cubic Y$_{3}$PbC (Pm$\bar{3}$m) | LDA | conventional cell volume: 110.9 Å³ | number of formula units Z: 1